First-principles data

When C6H18Si2Te (C2/c, no. 15) is calculated with r2SCAN+D3(BJ), the cell volume V is 1158 Å³ and the number of formula units Z is 4.

We ran GGA-PBEsol on Sc3GaO (Pmmm, no. 47) and found that its unit cell volume is 81.74 Å³ and its number of atoms in the cell is 5.

When CdCu2ZnO4 (P-42m, no. 111) is calculated with HSE, the unit cell volume is 94.30 Å³ and the number of atoms in the cell is 8.

We ran HSE on cubic Laves phase ZrV2 and found that its unit-cell volume is 423.8 Å³, its number of atoms in the cell is 24 and its volume per atom is 17.66 Å³.